Computed values

According to Boltzmann equation in PET-MAD, on a structure that the potential relaxed and DFT didn't, calcium oxide (CaO) [Fm-3m] (temperature: 300, grain: 20) has an average κ_L at 300 K (MLIP, BTE) of 26.12 W/mK, a κ_ph at 300 K along the most thermally conductive direction, from the BTE using a machine learning potential (MLP) of 26.12 W/mK, a lattice contribution to the thermal conductivity at 300 K, minimized over direction (Boltzmann equation, ML interatomic potential) of 26.12 W/mK, a κ_L,max/κ_L,min at 300 K (MLIP, BTE) of 1.00, a direction-averaged LTC in the isotopically pure limit at 300 K (MLP-based phonon BTE) of 27.19 W/mK and a MLIP-predicted mean relative line width of the phonon modes at 300 K from the Peierls-Boltzmann equation of 1.71 %. When CaO (rock salt, Fm-3m) is measured, the thermal conductivity is 29 W/(m K) (293 K).
According to r²SCAN, K3Cm(AsO4)2 [P21/m] has an electron band mass of 0.50 m0.
According to r2SCAN with HSE06 band edges, Ca vacancy in cotunnite-type CaH2 [Pnma] (in the growth that favours it most) has a formation energy in the +2 charge state with the Fermi level at the valence band maximum of 0.38 eV, a formation energy in the +1 charge state with the Fermi level at the valence band maximum of 2.77 eV, a formation energy in the 0 charge state with the Fermi level at the valence band maximum of 3.65 eV and a formation energy in the -2 charge state with the Fermi level at the valence band maximum of 8.28 eV.
According to r2SCAN+D3(BJ), TiGeSi2O8 [Immm] (remark: without LO-TO splitting) has a top zone-centre optical mode of 918 1/cm.
According to r2SCAN+rVV10, Ru2VO7 [P2/c] has a calculated direct gap E_g^dir of 0.22 eV.
At the r2SCAN+rVV10 with HSE06 band edges level, Ru(0001) on AlF3(11−20) (rhombohedral trifluoride structure) shows an n-type barrier height of 2.92 eV.
At the Boltzmann equation in r2SCAN level, delafossite LaCuO2 (temperature: 300) shows an average lattice thermal conductivity at 300 K from the Boltzmann transport equation with r2SCAN of 15.15 W/mK, a worst-direction phonon thermal conductivity k_ph at 300 K (Boltzmann transport, r2SCAN) of 12.47 W/mK, a max/min LTC anisotropy at 300 K (DFT-r2SCAN + BTE) of 1.65, an average frequency-normalised phonon linewidth at 300 K (Boltzmann transport, r2SCAN) of 2.58 % and a ratio of coherence conductivity κ_c to total lattice thermal conductivity κ_L at 300 K (BTE with the r2SCAN functional) of 0.98 %.
According to r2SCAN+U, CaNiTi(PO4)3 [R3c] has a Ni 3d PDOS per atom integrated over occupied states of 8.0, a band center ε_3d − E_F of occupied Ni states of -2.99 eV, a Ti 3d PDOS per atom integrated over occupied states of 1.9, a band center ε_3d − E_F of occupied Ti states of -4.48 eV, a P 3p PDOS per atom integrated over occupied states of 1.0 and a band center ε_3p − E_F of occupied P states of -5.46 eV.